SevenNet-0 (machine-learned potential) predicts that rock-salt ytterbium monoxide has a unit cell volume of 106.9 Å³ and a number of atoms in the cell of 8.
SevenNet-l3i5 (machine-learned potential) gives Ni2AgCuSn4 [P-3m1] a unit cell volume (Z = 1) of 155.0 Å³.